DFT results

When Al₆NP₅ (space group No. 25) is calculated with DFT-PBEsol, the volume of the unit cell (Z = 1) is 221.0 Å³.